DFT results

When K2TiMoO6 (space group R3m) is calculated with an optimally tuned hybrid (PBE-based, with a spin-orbit correction), the calculated band gap indirectness (E$_{dir}$ − E$_{g}$) from the optimally tuned hybrid is 0.02 eV.
When cubic double perovskite Sr$_{2}$GaTaO$_{6}$ is calculated with DFT (r2SCAN), the m$_{h}$* along the heaviest direction is 1.88 m_e, the energy separation to the next band at the valence band maximum is 0.00 eV, the smallest vertical gap to the next band up among states near the conduction band edge is 0.00 eV, the minimum splitting between the top two valence bands near the VBM is 0.00 eV, the abs(E$_{c}$↑ − E$_{c}$↓) is 0.00 eV and the abs(E$_{v}$↑ − E$_{v}$↓) is 0.00 eV.